Calculated properties

CuAuClI (Pmm2)
functional: DFT-PBEsol
cell volume (4 atoms): 101.4 Å³